Computed values

At the r2SCAN+SOC level, CdCl6GeRb2 (Fm-3m) shows a spin splitting of the valence band of 0.00 meV, a linear spin-splitting coefficient for holes of 0.00 eV Å, a CB spin splitting of 0.00 meV and a spin-splitting strength α in the conduction band of 0.00 eV Å.
According to r2SCAN+SOC, HO8Se2Tl3 (C2/m) has a spin splitting of the valence band of 0.00 meV, a linear spin-splitting coefficient for holes of 0.00 eV Å, a CB spin splitting of 0.00 meV and a spin-splitting strength α in the conduction band of 0.00 eV Å.
According to r2SCAN+SOC, HLaOS (P2_1/m) has a spin splitting of the valence band of 0.00 meV, a linear spin-splitting coefficient for holes of 0.00 eV Å, a CB spin splitting of 0.00 meV and a spin-splitting strength α in the conduction band of 0.00 eV Å.
According to r2SCAN+SOC, C14H12Br2O6Zn (C2/c) has a spin splitting of the valence band of 0.00 meV, a linear spin-splitting coefficient for holes of 0.00 eV Å, a CB spin splitting of 0.00 meV and a spin-splitting strength α in the conduction band of 0.00 eV Å.
At the r2SCAN+SOC level, F5K2Li3 (Amm2) shows a spin splitting of the valence band of 0.00 meV and a CB spin splitting of 0.00 meV.
At the r2SCAN+SOC level, MgNa2O6Pt2 (C2/m) shows a spin splitting of the valence band of 0.00 meV, a linear spin-splitting coefficient for holes of 0.00 eV Å, a CB spin splitting of 0.00 meV and a spin-splitting strength α in the conduction band of 0.00 eV Å.
At the r2SCAN+SOC level, CeN4Th2 (Pbam) shows a spin splitting of the valence band of 0.00 meV, a linear spin-splitting coefficient for holes of 0.00 eV Å, a CB spin splitting of 0.00 meV and a spin-splitting strength α in the conduction band of 0.00 eV Å.
At the r2SCAN+SOC level, AuGe4Rb3 (Pmmn) shows a spin splitting of the valence band of 0.00 meV, a linear spin-splitting coefficient for holes of 0.00 eV Å, a CB spin splitting of 0.00 meV and a spin-splitting strength α in the conduction band of 0.00 eV Å.
According to r2SCAN+SOC, Br6IK (P1) has a spin splitting of the valence band of 0.00 meV, a linear spin-splitting coefficient for holes of 0.05 eV Å, a CB spin splitting of 8 meV and a spin-splitting strength α in the conduction band of 0.17 eV Å.
According to r2SCAN+SOC, monoclinic K2TeBr6 (P21/c) has a spin splitting of the valence band of 0.00 meV, a linear spin-splitting coefficient for holes of 0.00 eV Å, a CB spin splitting of 0.00 meV and a spin-splitting strength α in the conduction band of 0.00 eV Å.
According to r2SCAN+SOC, LaVO2(IO3)4·H2O (P2_1) has a spin splitting of the valence band of 0.00 meV and a CB spin splitting of 6 meV.
According to r2SCAN+SOC, O8Pt3Ra2 (C2/m) has a spin splitting of the valence band of 0.00 meV, a linear spin-splitting coefficient for holes of 0.00 eV Å, a CB spin splitting of 0.00 meV and a spin-splitting strength α in the conduction band of 0.00 eV Å.
According to r2SCAN+SOC, C8H6CaO5 (P2_1/c) has a spin splitting of the valence band of 0.00 meV, a linear spin-splitting coefficient for holes of 0.00 eV Å, a CB spin splitting of 0.00 meV and a spin-splitting strength α in the conduction band of 0.00 eV Å.
At the r2SCAN+SOC level, Ca8H2As4O (I4/mmm) shows a spin splitting of the valence band of 0.00 meV, a linear spin-splitting coefficient for holes of 0.00 eV Å, a CB spin splitting of 0.00 meV and a spin-splitting strength α in the conduction band of 0.00 eV Å.
According to r2SCAN+SOC, In4Se8Sn (R3m) has a spin splitting of the valence band of 0.00 meV and a CB spin splitting of 0.00 meV.
At the r2SCAN+SOC level, AuCdKS2 (P2/c) shows a spin splitting of the valence band of 0.00 meV, a linear spin-splitting coefficient for holes of 0.00 eV Å, a CB spin splitting of 0.00 meV and a spin-splitting strength α in the conduction band of 0.00 eV Å.